First-principles data

Crystal	Symmetry	Theory	Result
SnCuAu₂	#11	GGA-PBEsol	cell volume 138.5 Å³; number of atoms in the cell 8
TiZrSi₂N₄O₂	#1	MACE-MPA-0+D3(BJ) (machine-learned potential)	cell volume 142.9 Å³; number of formula units Z 1
Pd₈Te	#139	GFN1-xTB (tight binding)	cell volume 283.0 Å³; number of formula units Z 2
LiGd	#221	GGA-PBEsol	cell volume 50.09 Å³; number of atoms in the cell 2
Al₆In₂AsPSb₆	#8	GGA-PBEsol	cell volume 912.2 Å³; number of formula units Z 2
ZrN₂	#140	r²SCAN	cell volume 120.5 Å³; number of atoms in the cell 12
Ni₄SiAs₃	#187	GGA-PBEsol	cell volume (Z = 1) 107.7 Å³; volume per atom 13.46 Å³
Ti₃SiN₂	#194	GGA-PBEsol	cell volume 133.1 Å³; number of formula units Z 2; volume per atom 11.09 Å³
rock-salt VC	Fm-3m	AM05	cell volume 70.06 Å³; number of formula units Z 4; volume per atom 8.758 Å³
ZrTlTe₂	#166	r2SCAN+rVV10	cell volume (hexagonal axes) 361.4 Å³; number of formula units Z 3; volume per atom 30.12 Å³
SrAg2Se2	P-3m1	MACE-MPA-0 (machine-learned potential)	cell volume 127.0 Å³; number of atoms in the cell 5; volume per atom 25.39 Å³
Sn₃C₂Si₃	#156	WC	cell volume 145.0 Å³; number of atoms in the cell 8